{"formula": "YRu2Ga3", "sg": "Cmcm", "xc": "DFT (r2SCAN)", "Y 4d partial density of states at the Fermi level per eV per Y atom": 0.50, "Ru 4d partial density of states at the Fermi level per eV per Ru atom": 0.90, "Ga 4s partial density of states at the Fermi level per eV per Ga atom": 0.023, "Ga 4p partial density of states at the Fermi level per eV per Ga atom": 0.23}